ordered Hf0.5Zr0.5Se5 (Amm2, no. 38) was studied in r2SCAN+D3(BJ), where its average nearest-neighbor distance around Hf (CN = 8) equals 2.723 angstrom.